* InGa3Sb4 (Pm-3m): SevenNet-0 (machine-learned potential) (remark: doubtful: the cell and its end members may not have kept one structure) energy of mixing ΔE_mix (reference states: InSb and GaSb, both in space group Fm-3m) 15.52 meV/atom